MgCu2-type ZrZn2 / revPBE / magnetic moment: 0.9 μB/formula unit
Sr2Lu2O5 in Cmcm / DFT-HSE06 / magnetic moment: 0.00 μB/formula unit
NbFeIr6 in P-6m2, hexagonal / DFT-r2SCAN (remark: not the ground state) / magnetic moment: 3.39 μB/formula unit
Rb2BaTe2O8 in P-1 / DFT-r2SCAN / magnetic moment: 0.00 μB/formula unit
TiHf2NbO8 in C2/m / HSEsol (remark: another spin order may be lower) / magnetic moment: 1.00 μB/formula unit
Sr2MgF6 in P-3m1, trigonal / DFT-HSE06 / magnetic moment: 0.00 μB/formula unit
TaAu3 in P4/nmm / DFT-r2SCAN / magnetic moment: 0.00 μB/formula unit
Sr2Cu2O5 in Aem2, orthorhombic / DFT-r2SCAN / magnetic moment: 0.00 μB/formula unit
CsTiTeSe in Cc, monoclinic / SCAN+rVV10 (remark: another spin order may be lower) / magnetic moment: 1.0 μB/formula unit
VMn in Pm-3m, cubic / DFT-PBEsol / magnetic moment: 0.00 μB/formula unit
Ti7Ge in Fm-3m, cubic / DFT-r2SCAN / magnetic moment: 0.00 μB/formula unit
Ti4MoAl in P3m1, trigonal / DFT-PBEsol / magnetic moment: 0.00 μB/formula unit
NiO in Cmc21, orthorhombic / DFT-PBE / magnetic moment: 0.00 μB/formula unit
CoPt7 in Fm-3m / DFT-r2SCAN / magnetic moment: 4.71 μB/formula unit
RbCrF3 in C2/c / r²SCAN+U / magnetic moment: 4.0 μB/formula unit
BiFeO3 in R-3c, rhombohedral / rSCAN (remark: other calculations of this phase find no net moment) / magnetic moment: 4.99 μB/formula unit
Sr2CrTaO6 in Fm-3m / DFT-r2SCAN / magnetic moment: 0.00 μB/formula unit
LaMgNi in P-62m, hexagonal / DFT-r2SCAN / magnetic moment: 0.00 μB/formula unit
V2CrB6 in P6/mmm, hexagonal / DFT-r2SCAN / magnetic moment: 1.49 μB/formula unit
Sr2CdAs2 in Cmc21 / HSE06+D3 / magnetic moment: 0.00 μB/formula unit
La2(O2)3 in R-3c, rhombohedral / DFT-r2SCAN / magnetic moment: 0.00 μB/formula unit
KFeRhCl6 in P312, trigonal / r²SCAN+U+rVV10 / magnetic moment: 4.00 μB/formula unit
Ag2SrSiTe4 in I222, orthorhombic / DFT-r2SCAN / magnetic moment: 0.00 μB/formula unit
Sb2Se in P-3m1, trigonal / rev-vdW-DF2 / magnetic moment: 0.00 μB/formula unit